First-principles data

According to r2SCAN, the (0001) LaZnAsO surface (R-3m) (Zn termination above As, from the bulk band edges) has a conduction band minimum below the vacuum level of 3.36 eV. According to r2SCAN, Fe4Co3 (I4/mmm) has a λ at the reflectance dip of 530 nm and a dip reflectance of 49 %.